With r2SCAN meta-GGA, we obtain for LaMg₂Sn (space group P4/mmm) a Sn 5p electron count per atom (filled states) of 3.3 and a mean energy of the filled tin 5p states measured from the Fermi level of -2.09 eV.
Calculations on Sc₄GePSe₂ (space group P2/m) with r2SCAN meta-GGA yield a P 3p electron count per atom (filled states) of 4.1, a mean energy of the filled phosphorus 3p states measured from the Fermi level of -3.42 eV, a Se 4p electron count per atom (filled states) of 4.8 and a mean energy of the filled selenium 4p states measured from the Fermi level of -4.61 eV.
Calculations on CaCoNiB2 (space group I-4m2) with r2SCAN meta-GGA yield a Co 3d electron count per atom (filled states) of 7.9, a mean energy of the filled cobalt 3d states measured from the Fermi level of -2.54 eV, a Ni 3d electron count per atom (filled states) of 8.7, a mean energy of the filled nickel 3d states measured from the Fermi level of -3.23 eV, a B 2p electron count per atom (filled states) of 2.7 and a mean energy of the filled boron 2p states measured from the Fermi level of -3.53 eV.
Calculations on TlCuScCl₆ (space group C2) with r²SCAN+U+rVV10 yield a Tl 6s electron count per atom (filled states) of 2.0, a normalized first moment of the occupied Tl 6s projected density of states about the VBM of -2.67 eV, a Tl 6p electron count per atom (filled states) of 0.7, a Cu 3d electron count per atom (filled states) of 9.3, a normalized first moment of the occupied Cu 3d projected density of states about the VBM of -3.53 eV and a Sc 3d electron count per atom (filled states) of 1.5.
With r²SCAN+rVV10, we obtain for RbBiSiTe4 (space group P21/m) a Te 5s electron count per atom (filled states) of 1.8, a normalized first moment of the occupied Te 5s projected density of states about the VBM of -10.61 eV, a Te 5p electron count per atom (filled states) of 4.5 and a normalized first moment of the occupied Te 5p projected density of states about the VBM of -2.06 eV.
Calculations on Sr₃SnRuO₇ (space group I4mm) with r2SCAN meta-GGA yield an O 2p electron count per atom (filled states) of 5.2 and a mean energy of the filled oxygen 2p states measured from the Fermi level of -3.80 eV.
Calculations on DyAsO₄ (space group I4₁/amd) with r2SCAN meta-GGA yield a Dy 5d electron count per atom (filled states) of 1.1, a normalized first moment of the occupied Dy 5d projected density of states about the VBM of -2.73 eV, an As 4s electron count per atom (filled states) of 0.5, a normalized first moment of the occupied As 4s projected density of states about the VBM of -7.86 eV, an As 4p electron count per atom (filled states) of 1.2 and a normalized first moment of the occupied As 4p projected density of states about the VBM of -4.37 eV.
Calculations on Ti₆SiSb₂ (space group P6̄2m) with r2SCAN meta-GGA yield a Sb 5p electron count per atom (filled states) of 3.8 and a mean energy of the filled antimony 5p states measured from the Fermi level of -4.00 eV.